r²SCAN+rVV10 gives cubic Nb₂O₃F₃ (I2₁3, #199) a spin polarisation of the current, negative for the minority spin of 100 %, a root-mean-square Fermi velocity of 3.96 10⁵ m/s, a lowest plasma frequency of any direction of 2.25 eV, a resistivity times mean free path of 39.8 10⁻¹⁶ Ω m², a resistivity times mean free path, along the best axis of 39.8 10⁻¹⁶ Ω m² and a resistivity times mean free path, along the worst axis of 39.8 10⁻¹⁶ Ω m².
r²SCAN predicts that Hf2CN (P4/mmm) has a spin polarisation of the current, negative for the minority spin of 0.00 %, a lowest plasma frequency of any direction of 6.41 eV, a highest plasma frequency of any direction of 6.85 eV, a resistivity times mean free path of 11.3 10⁻¹⁶ Ω m², a resistivity times mean free path, along the best axis of 10.7 10⁻¹⁶ Ω m² and a resistivity times mean free path, along the worst axis of 11.6 10⁻¹⁶ Ω m².
r²SCAN predicts that HfZr2N (P63/mmc) has a spin polarisation of the current, negative for the minority spin of 0.00 %, a lowest plasma frequency of any direction of 2.94 eV, a highest plasma frequency of any direction of 3.80 eV, a resistivity times mean free path of 13.9 10⁻¹⁶ Ω m², a resistivity times mean free path, along the best axis of 11.9 10⁻¹⁶ Ω m² and a resistivity times mean free path, along the worst axis of 20.7 10⁻¹⁶ Ω m².
r²SCAN gives monoclinic AcNi₂Ge₂ (C2/c, #15) a spin polarisation of the current, negative for the minority spin of 0.00 %, a lowest plasma frequency of any direction of 2.89 eV, a highest plasma frequency of any direction of 3.40 eV, a resistivity times mean free path of 18.6 10⁻¹⁶ Ω m², a resistivity times mean free path, along the best axis of 16.9 10⁻¹⁶ Ω m² and a resistivity times mean free path, along the worst axis of 20.5 10⁻¹⁶ Ω m².
r²SCAN gives rhombohedral Pd₂AgAu (R3m, #160) a spin polarisation of the current, negative for the minority spin of 0.00 %, a lowest plasma frequency of any direction of 4.62 eV, a highest plasma frequency of any direction of 5.85 eV, a resistivity times mean free path of 9.8 10⁻¹⁶ Ω m², a resistivity times mean free path, along the best axis of 8.0 10⁻¹⁶ Ω m² and a resistivity times mean free path, along the worst axis of 18.2 10⁻¹⁶ Ω m².